First-principles data

- P63/mmc Ru(0001) on P-4m2 AlGaAs2(100) [zincblende (110)]: r²SCAN+rVV10 (remark: this method failed a lab check: work of separation) ideal work of separation (W_sep) 2.70 J/m^2
- Rh (100)/Gd3NbO7 (010) junction: r²SCAN+rVV10 (remark: this method failed a lab check: work of separation) ideal work of separation (W_sep) 1.30 J/m^2
- Mg (0001)/SrHCl (001) junction: r²SCAN+rVV10 (remark: this method failed a lab check: work of separation) ideal work of separation (W_sep) 0.197 J/m^2
- LiPb (10-11)/YCuS2 (100) junction: r²SCAN+rVV10 (remark: this method failed a lab check: work of separation) ideal work of separation (W_sep) 0.72 J/m^2
- TiN(001) on MoSi-ended Mo3Si(001) (A15 structure): r²SCAN+rVV10 separation work 2.29 J/m^2, interfacial work of adhesion (bounded above by 2γ of the metal) 2.29 J/m^2, equilibrium contact angle 73 °, interlayer distance at the interface 2.05 Å
- P42/mnm V8N(100) on Pm-3m ScPd3(100): r²SCAN+rVV10 ideal work of separation (W_sep) 4.64 J/m^2, shortest interatomic distance across the interface 2.37 Å, contact potential difference 0.0575 eV
- AgAlSe2 (101)/InP (110) junction: r²SCAN+rVV10 ideal work of separation (W_sep) 0.63 J/m^2, shortest interatomic distance across the interface 2.46 Å, interfacial dipole -0.11 eV
- Ag (111)/RbSmSe2 (0001) junction: r²SCAN+rVV10 (remark: this method failed a lab check: work of separation) ideal work of separation (W_sep) 0.303 J/m^2
- BaSiN2 (010)/BP (110) junction: r²SCAN+rVV10 ideal work of separation (W_sep) 0.692 J/m^2, shortest interatomic distance across the interface 3.40 Å, interfacial dipole -2.98 eV
- SrMg (100)/Ti3AlC (100) junction: r²SCAN+rVV10 ideal work of separation (W_sep) 1.99 J/m^2, shortest interatomic distance across the interface 2.12 Å, contact potential difference -0.929 eV
- Li (100)/Mg2SiO4 (100) junction: r²SCAN+rVV10 (remark: this method failed a lab check: work of separation) ideal work of separation (W_sep) 1.23 J/m^2
- P-3m1 HfTe2(0001) on P63/mmc Ru(10-10), fit 3: r²SCAN+rVV10 ideal work of separation (W_sep) 1.58 J/m^2, shortest interatomic distance across the interface 2.54 Å, contact potential difference -0.0763 eV
- V3Sn (100)/CoSi2 (110) junction: r²SCAN+rVV10 ideal work of separation (W_sep) 3.71 J/m^2, shortest interatomic distance across the interface 2.20 Å, contact potential difference -1.34 eV
- R-3m GeSb2Te4(0001) on P-3m1 MgO2H2(0001): r²SCAN+rVV10 ideal work of separation (W_sep) 0.24 J/m^2, shortest interatomic distance across the interface 2.62 Å, interfacial dipole 0.23 eV
- CoSn2 (110)/LuS (100) junction: r²SCAN+rVV10 ideal work of separation (W_sep) 1.47 J/m^2, shortest interatomic distance across the interface 2.56 Å, contact potential difference 2.09 eV
- Fm-3m Al(100) on Fm-3m ScSb(100): r²SCAN+rVV10 ideal work of separation (W_sep) 1.22 J/m^2, shortest interatomic distance across the interface 2.78 Å, contact potential difference 0.0194 eV
- MgTe2O5 (110)/InGaO3 (0001) junction: r²SCAN+rVV10 ideal work of separation (W_sep) 1.58 J/m^2, shortest interatomic distance across the interface 1.90 Å, interfacial dipole 0.04 eV
- Pt (110)/RbHgF3 (110) junction, lattice match 2: r²SCAN+rVV10 (remark: this method failed a lab check: work of separation) ideal work of separation (W_sep) 1.34 J/m^2
- P63/mmc Re(10-10) on Fm-3m Au(111), fit 4: r²SCAN+rVV10 ideal work of separation (W_sep) 3.44 J/m^2, shortest interatomic distance across the interface 2.65 Å, contact potential difference -0.393 eV
- AgMg(110) on Mo-ended Mo3Si(110) (A15 structure): r²SCAN+rVV10 separation work 2.93 J/m^2, interfacial work of adhesion (bounded above by 2γ of the metal) 2.18 J/m^2, equilibrium contact angle 0 °, interlayer distance at the interface 1.83 Å
- W(110) on Hf-ended SrHfO3(010) (orthorhombic perovskite structure): r²SCAN+rVV10 (remark: this method failed a lab check: a work of adhesion's change between two substrates) separation work 1.81 J/m^2, interfacial work of adhesion (bounded above by 2γ of the metal) 1.81 J/m^2, equilibrium contact angle 122 °
- NbPd3 (001)/Co2FeAl (100) junction: r²SCAN+rVV10 ideal work of separation (W_sep) 6.08 J/m^2, shortest interatomic distance across the interface 2.58 Å, contact potential difference 0.567 eV
- HfH2 (101)/ferroelectric orthorhombic ZrO2 (100) junction: r²SCAN+rVV10 (remark: this method failed a lab check: work of separation) ideal work of separation (W_sep) 1.92 J/m^2
- ScGe2 (021)/ThSe2 (001) junction: r²SCAN+rVV10 (remark: this method failed a lab check: work of separation) ideal work of separation (W_sep) 1.05 J/m^2